Simulation summary

Ga₆Se [P-3m1]; r2SCAN; volume of the unit cell (Z = 2) 297.1 Å³; volume per atom 21.22 Å³
La₃NPSb [P2₁/m]; r2SCAN; volume of the unit cell 369.9 Å³; number of formula units Z 2; volume per atom 30.82 Å³